InGa7Se6S2 (space group P3m1), external pressure of 1 GPa by mTASK → calculated electronic band gap 2.26 eV
Y3Mg3PdCuAl (space group P-6) by r²SCAN → bare conduction-electron plasma energy Ep 3.57 eV, lowest principal unscreened plasma frequency 2.69 eV, lowest plasmon energy 12.09 eV, plasmonic figure of merit −ε′/ε″ at 633 nm 0.35, αs (opaque sample) 36 %, visible light transmission (VLT) through a 10 nm film 27 %